First-principles data

[DFT-PBEsol] NaInRe2O8 in No. 82: cell volume V = 375.5 Å³, number of formula units Z = 2, volume per atom = 15.65 Å³
[MACE-MPA-0+D3(BJ) (machine-learned potential)] Hf2STe3 in No. 164: cell volume (12 atoms) = 329.8 Å³
[SevenNet-0 (machine-learned potential)] HfMn2Sb2 in No. 139: conventional cell volume (10 atoms) = 194.1 Å³
[DFT (r2SCAN)] In3Al2GaAs3Sb3 in P31m: volume of the conventional unit cell = 346.1 Å³, number of atoms in the cell = 12
[r2SCAN+rVV10] Ba2NCl in R-3m: cell volume V (hexagonal axes) = 327.2 Å³, number of formula units Z = 3, volume per atom = 27.27 Å³
[DFT (r2SCAN)] γ2-Mn5Al8 in R3m: conventional cell volume (hexagonal axes, Z = 6) = 1129 Å³
[r2SCAN+rVV10] Ba3Zr2S7 in No. 136: unit cell volume (48 atoms) = 1277 Å³, volume per atom = 26.60 Å³
[r2SCAN+D3(BJ)+SOC] ZrTiSi2 in No. 38: unit cell volume (8 atoms) = 128.2 Å³
[DFT-PBEsol] Na2AgTlBr3Cl3 in No. 1: cell volume (10 atoms) = 267.9 Å³, volume per atom = 26.79 Å³
[HSE06+D3] Cd(NH3)I in No. 166: volume of the conventional unit cell (hexagonal axes, Z = 6) = 591.8 Å³
[r2SCAN+SOC] Li6UO6 in R-3m: cell volume (hexagonal axes) = 444.8 Å³, number of atoms in the cell = 39
[PBE+U] Mn2FeP2O8 in P21/c: cell volume V (26 atoms) = 327.9 Å³
[DFT (r2SCAN)] Ge2BiSbTe6 in No. 8: conventional cell volume (Z = 2) = 647.2 Å³
[DFT (r2SCAN)] Ca2Ir4GeP3 in No. 115: unit cell volume (10 atoms) = 164.4 Å³, volume per atom = 16.44 Å³
[hybrid DFT (HSE06)] BaIn6Al2 in No. 123: volume of the unit cell (Z = 1) = 241.3 Å³
[optPBE-vdW] K2SeS in No. 186: conventional cell volume = 259.4 Å³, number of atoms in the cell = 8
[rVV10] NbSnS2Se2 in P-1: volume of the unit cell (Z = 1) = 145.8 Å³
[hybrid DFT (HSE06)] Mg2TeS in P-4m2: cell volume (4 atoms) = 111.1 Å³, volume per atom = 27.77 Å³
[EAM (force field)] TiAl in P-6m2: unit cell volume = 35.23 Å³, number of atoms in the cell = 2
[DFT (r2SCAN)] Y2Rh3Zn14 in No. 166: volume of the conventional unit cell (hexagonal axes) = 886.9 Å³, number of formula units Z = 3
[DFT (r2SCAN)] V4WFe5 in No. 123: unit-cell volume = 128.6 Å³, number of formula units Z = 1
[SOGGA] LaAu4In in No. 216: unit cell volume = 485.8 Å³, number of formula units Z = 4, volume per atom = 20.24 Å³
[r2SCAN0] BiSbGeO5 in No. 8: unit cell volume = 459.5 Å³, number of formula units Z = 4, volume per atom = 14.36 Å³
[r2SCAN+rVV10] dipotassium triselenide in No. 36: volume of the unit cell (20 atoms) = 597.0 Å³
[DFT (r2SCAN)] rock-salt neptunium phosphide: conventional cell volume (8 atoms) = 185.5 Å³
[DFT-PBE] silver indium ditelluride in No. 160: unit cell volume (hexagonal axes, 12 atoms) = 424.2 Å³
[r2SCAN+rVV10] Sr2AgHg in Amm2: conventional cell volume (Z = 2) = 255.0 Å³
[PET-OMat-S (machine-learned potential)] Fe3Al in Fm-3m: cell volume (Z = 4) = 187.9 Å³, volume per atom = 11.75 Å³
[r2SCAN+D3(BJ)] carbon bisulfide in No. 62: cell volume (Z = 4) = 311.5 Å³
[r2SCAN+D4] yttrium selenide fluoride in No. 59: cell volume = 144.7 Å³, number of atoms in the cell = 6
[HSEsol] zinc aluminum selenide in No. 6: cell volume (7 atoms) = 165.5 Å³
[DFT (r2SCAN)] Ga2HfZrP4F2 in No. 44: volume of the conventional unit cell = 381.7 Å³, number of formula units Z = 2